First-principles data

| Crystal | Space group | Theory | Volume dependence of the magnetic moment, ∂ln m/∂ln V | Bulk modulus of elasticity [GPa] |
|---|---|---|---|---|
| Sr<sub>6</sub>RhRu<sub>2</sub>O<sub>12</sub> | C2/m | DFT-r2SCAN | 0.62 | 140 |
| Ti<sub>4</sub>C<sub>3</sub>Bi | R-3m | DFT-r2SCAN | 4.43 | 152 |
| Ni6AlSn | P4/mmm | DFT-r2SCAN | 1.60 | 192 |
| V3Mn4Fe | P4/mmm | DFT-r2SCAN | 1.68 | 89.0 |